Calculated properties

formula	symmetry	functional	result
tetragonal BaO2	I4/mmm	DFT-PBEsol	unit cell volume (Z = 2) 96.14 Å³
cubic perovskite SrNbO3	Pm-3m	DFT-HSE06	unit cell volume (5 atoms) 65.05 Å³
monoclinic Au$_4$HgPbSb$_2$	Pm	DFT-r2SCAN	unit cell volume 198.9 Å³; number of formula units Z 1; volume per atom 24.86 Å³
TiAsTe4	P2/m	rev-vdW-DF2	unit cell volume 168.8 Å³; number of formula units Z 1